Simulation summary

formula	space group	system	theory	net moment [μB/atom]
monoclinic SiMnSe4	#12	+1% biaxial strain parallel to (100), zero out-of-plane strain	r²SCAN+rVV10	0.49